Computed values

compound, symmetry, method, average DOS within approximately ±0.2 eV of the Fermi level [states/eV per atom], average electron speed at the Fermi level [10⁵ m/s], Voigt–Reuss–Hill shear modulus [GPa], Young's modulus (Voigt–Reuss–Hill average) [GPa], elastic stiffness c11 [GPa], elastic stiffness c12 [GPa]
TiW2Al, P4/mmm, DFT (PBEsol), 0.682, 4.095, 85.91, 224.2, 261.6, 172.6